Simulation summary

Formula; Space group; Method; Remark; Result
half-Heusler TiCoAs; F-43m; DFT (PBEsol); -; conventional cell volume (Z = 4) 169.8 Å³
LaAuCdSb2; P3m1; r2SCAN0; -; "unit cell volume 147.4 Å³; number of atoms in the cell 5; volume per atom 29.48 Å³"
Ba2Bi; I4/mmm; r2SCAN+rVV10; -; unit-cell volume (12 atoms) 533.3 Å³
PtAu8Ag6; R-3; DFT (PBEsol); -; "cell volume V (hexagonal axes) 769.5 Å³; number of atoms in the cell 45; volume per atom 17.10 Å³"
FrAu; Fm-3m; DFT (r2SCAN); -; "cell volume 400.1 Å³; number of formula units Z 4"
ZrW3O8; P-4m2; DFT (PBE); -; cell volume V (12 atoms) 145.0 Å³
Ba2TiMnSe6; P-3m1; hybrid DFT (HSE06); not the ground state; "unit cell volume 261.3 Å³; number of formula units Z 1"
FeTiAsSe2; C2/m; r2SCAN+rVV10; -; volume of the unit cell (Z = 4) 374.4 Å³